| formula | method | energy of the lowest-lying other polymorph found by crystal structure prediction with respect to the given structure [meV per atom] |
|---|---|---|
| post-aragonite calcium carbonate | a search for other structures (r2SCAN, from learned potentials' guesses) | -139 |